DFT results

- PbSO$_4$ (space group I4$_1$/a): DFT (PBE) unit cell volume 332.9 Å³, number of atoms in the cell 24
- monoclinic GaTe: SevenNet-l3i5+D3(BJ) (machine-learned potential) volume of the conventional unit cell 692.5 Å³, number of atoms in the cell 24
- Cs2PbSn (space group C2/c): r2SCAN+rVV10 volume of the conventional unit cell 1536 Å³, number of formula units Z 8
- CsH$_2$P (space group Cm): r2SCAN+D3(BJ) conventional cell volume 174.2 Å³, number of atoms in the cell 8
- Pd$_3$Pt$_2$Fe$_3$ (space group R$\bar{3}$m): HSE06 hybrid DFT (remark: not the ground state) conventional cell volume (hexagonal axes, Z = 3) 347.2 Å³
- Cs2Np2ZrSe6 (space group C2/m): r2SCAN+rVV10 volume of the conventional unit cell (Z = 2) 755.0 Å³, volume per atom 34.32 Å³
- 2H-PbI$_2$: vdW-DF-cx conventional cell volume (3 atoms) 124.9 Å³, volume per atom 41.64 Å³
- Ba$_3$Sr(O$_2$)$_4$ (space group C2/m): r2SCAN+rVV10 volume of the unit cell 376.6 Å³, number of formula units Z 2